First-principles data

- orthorhombic AlZn$_{2}$PSe$_{2}$ (Cmc2$_{1}$, No. 36): r2SCAN+rVV10 volume of the conventional unit cell (24 atoms) 521.5 Å³
- monoclinic NH$_{4}$Cu$_{2}$Mg$_{2}$Br$_{7}$ (Pc, No. 7): HSEsol volume of the conventional unit cell 707.5 Å³, number of atoms in the cell 32
- orthorhombic Ga$_{2}$Ho (Imma, No. 74): HSE volume of the conventional unit cell 239.3 Å³, number of formula units Z 4
- rhombohedral Pt$_{5}$Sr$_{4}$Ge$_{3}$ (R3, No. 146): r²SCAN volume of the conventional unit cell (hexagonal axes) 888.1 Å³, number of formula units Z 3, volume per atom 24.67 Å³
- orthorhombic Hf$_{2}$TiKO$_{6}$ (Amm2, No. 38): revTPSS volume of the conventional unit cell 275.0 Å³, number of formula units Z 2
- Zr2S (P63/mmc): PET-OMAD-S (machine-learned potential) volume of the conventional unit cell 118.2 Å³, number of atoms in the cell 6
- L12 Ni3Sn (Pm-3m): r2SCAN+rVV10 volume of the conventional unit cell 49.63 Å³, number of atoms in the cell 4
- cubic Ir$_{2}$ZnS$_{4}$ (Fd$\bar{3}$m, No. 227): r²SCAN volume of the conventional unit cell 999.0 Å³, number of atoms in the cell 56
- monoclinic TaZr$_{4}$B$_{2}$ (C2/m, No. 12): r²SCAN volume of the conventional unit cell (28 atoms) 475.4 Å³
- monoclinic NbTaN$_{2}$ (Pm, No. 6): PET-OMat-S (machine-learned potential) volume of the conventional unit cell (12 atoms) 140.2 Å³
- trigonal GeSi$_{2}$ (P$\bar{3}$m1, No. 164): PET-MAD-S 1.6 (machine-learned potential) volume of the conventional unit cell (Z = 2) 125.8 Å³, volume per atom 20.97 Å³
- trigonal CuCo$_{2}$Ta (P3m1, No. 156): EAM (force field) volume of the conventional unit cell (4 atoms) 51.61 Å³